Calculated properties

Task: estimate the HSE06+D3 result for PtNiS₂Br₂ [P3̄m1, no. 164] (temperature: 300).
Answer: HSE06-BTE ratio of four-phonon to total scattering for heat-conducting modes at T = 300 K 7.6 % and HSE06 BTE mean free path Λ50 at 50% thermal conductivity accumulation at 300 K 113.9 nm